Computed values

According to r2SCAN meta-GGA, tetragonal Mg2SnSiN4 in I-42m, tetragonal (at 4 GPa) has a lowest Γ-point phonon frequency excluding acoustic modes (imaginary reported as negative) of 211.1 1/cm, an orientationally averaged electronic relative permittivity εr,∞ of 4.873, an orientationally averaged refractive index in the long-wavelength limit of 2.208 and a birefringence (ne − no) of -0.170. At the rVV10 level, monoclinic HfTe2S in P2_1/m, monoclinic shows a lowest Γ-point phonon frequency excluding acoustic modes (imaginary reported as negative) of 49.53 1/cm. According to HSE06 hybrid DFT, tetragonal K2ScF5 in P4/mmm, tetragonal has a lowest Γ-point phonon frequency excluding acoustic modes (imaginary reported as negative) of -64.74 1/cm. According to MACE-MPA-0 (machine-learned potential), tetragonal Pt2AgCu3 in P4/mmm, tetragonal has a lowest Γ-point phonon frequency excluding acoustic modes (imaginary reported as negative) of 62.89 1/cm. At the HSE06 hybrid DFT level, tetragonal CaMgGe in P4/nmm, tetragonal shows a lowest Γ-point phonon frequency excluding acoustic modes (imaginary reported as negative) of 111.5 1/cm. At the SG4 level, orthorhombic BaSrMgAs2 in Cmc2_1, orthorhombic shows a lowest Γ-point phonon frequency excluding acoustic modes (imaginary reported as negative) of 62.80 1/cm. According to HSE03, tetragonal Rb2BaPtO4 in I-4m2, tetragonal has a lowest Γ-point phonon frequency excluding acoustic modes (imaginary reported as negative) of -47.78 1/cm. According to r2SCAN meta-GGA, orthorhombic V2MoO8 in Cmm2, orthorhombic (-2% biaxial strain in the (001) plane) has a lowest Γ-point phonon frequency excluding acoustic modes (imaginary reported as negative) of -117.1 1/cm, an orientationally averaged electronic relative permittivity εr,∞ of 5.195 and an orientationally averaged refractive index in the long-wavelength limit of 2.279.